At the HSE06 hybrid DFT level, RbAg5Cl8 (space group #2) shows a largest sphere-integrated Ag moment magnitude of 0.28 μB and a largest sphere-integrated Cl moment magnitude of 0.12 μB. According to HSE06 hybrid DFT, ZrSi64 (space group P-43m) has a largest sphere-integrated Zr moment magnitude of 0.54 μB. At the HSE06 hybrid DFT level, MnSnSb2O8 (space group #65) shows a largest sphere-integrated Mn moment magnitude of 4.20 μB. At the HSE06 hybrid DFT level, Fe7Sb10O18Br8 (space group P-1) shows a largest sphere-integrated Fe moment magnitude of 3.44 μB. According to HSE06 hybrid DFT, Sn2VI6 (space group C2/m) has a largest sphere-integrated V moment magnitude of 2.72 μB. At the HSE06 hybrid DFT level, FrNiCl3 (space group #194) shows a largest sphere-integrated Ni moment magnitude of 1.68 μB. At the HSE06 hybrid DFT level, Cs3CeAc2O6 (space group #12) shows a largest sphere-integrated Ce moment magnitude of 0.94 μB. According to HSE06 hybrid DFT, AlCrMoO6 (space group #102) has a largest sphere-integrated Cr moment magnitude of 2.40 μB. According to HSE06 hybrid DFT, Fe4SnP12 (space group #204) has a largest sphere-integrated Fe moment magnitude of 1.09 μB. According to HSE06 hybrid DFT, BaCr(AsO4)2 (space group C2/m) has a largest sphere-integrated Cr moment magnitude of 1.70 μB. According to HSE06 hybrid DFT, C7H4CuN4O3 (space group P-1) has a largest sphere-integrated Cu moment magnitude of 0.79 μB. According to HSE06 hybrid DFT, NiHfF6 (space group #225) has a largest sphere-integrated Ni moment magnitude of 1.78 μB. At the HSE06 hybrid DFT level, PbVI4 (space group #12) shows a largest sphere-integrated V moment magnitude of 2.72 μB. According to HSE06 hybrid DFT, Cs2LiVCl6 (space group #164) has a largest sphere-integrated V moment magnitude of 1.75 μB. According to HSE06 hybrid DFT, NiAlAtO6 (space group #102) has a largest sphere-integrated Ni moment magnitude of 1.70 μB. At the HSE06 hybrid DFT level, LiTi3Se6 (space group #164) shows a largest sphere-integrated Ti moment magnitude of 0.43 μB. According to HSE06 hybrid DFT, Cs2Ni2Mo3O12 (space group P213) has a largest sphere-integrated Ni moment magnitude of 1.74 μB. According to HSE06 hybrid DFT, Li5RuO6 (space group #12) has a largest sphere-integrated Ru moment magnitude of 0.53 μB. At the HSE06 hybrid DFT level, Cs2NbI4Cl2 (space group #139) shows a largest sphere-integrated Nb moment magnitude of 0.62 μB. According to HSE06 hybrid DFT, Cs3Ba(AsO4)2 (space group #12) has a largest sphere-integrated O moment magnitude of 0.40 μB. At the HSE06 hybrid DFT level, Na3FeB4O9 (space group #11) shows a largest sphere-integrated Fe moment magnitude of 3.83 μB and a largest sphere-integrated O moment magnitude of 0.14 μB. According to HSE06 hybrid DFT, Li3Ni3FeO8 (space group P-1) has a largest sphere-integrated Fe moment magnitude of 4.02 μB, a largest sphere-integrated Ni moment magnitude of 0.93 μB and a largest sphere-integrated O moment magnitude of 0.21 μB. According to HSE06 hybrid DFT, Ba2CuSi2O7 (space group #15) has a largest sphere-integrated Cu moment magnitude of 0.77 μB. At the HSE06 hybrid DFT level, CeNiCl6 (space group #162) shows a largest sphere-integrated Ni moment magnitude of 1.68 μB. According to HSE06 hybrid DFT, 6H-perovskite Ba3FeRu2O9 has a largest sphere-integrated Fe moment magnitude of 3.94 μB, a largest sphere-integrated Ru moment magnitude of 1.39 μB and a largest sphere-integrated O moment magnitude of 0.26 μB. According to HSE06 hybrid DFT, NaUICl4 (space group #12) has a largest sphere-integrated U moment magnitude of 1.86 μB. According to HSE06 hybrid DFT, Co6OF11 (space group #1) has a largest sphere-integrated Co moment magnitude of 2.87 μB and a largest sphere-integrated O moment magnitude of 0.35 μB. According to HSE06 hybrid DFT, KAgMnI4 (space group I-4) has a largest sphere-integrated Mn moment magnitude of 4.57 μB. At the HSE06 hybrid DFT level, 4H-NbSe2 (space group P-6m2) shows a largest sphere-integrated Nb moment magnitude of 0.58 μB. At the HSE06 hybrid DFT level, KNi(SeO4)2 (space group #2) shows a largest sphere-integrated Ni moment magnitude of 0.95 μB. According to HSE06 hybrid DFT, Cs3LiCo2Br8 (space group P-3m1) has a largest sphere-integrated Co moment magnitude of 2.60 μB. According to HSE06 hybrid DFT, VOI2 (space group #71) has a largest sphere-integrated V moment magnitude of 1.00 μB, a largest sphere-integrated O moment magnitude of 0.16 μB and a largest sphere-integrated I moment magnitude of 0.10 μB.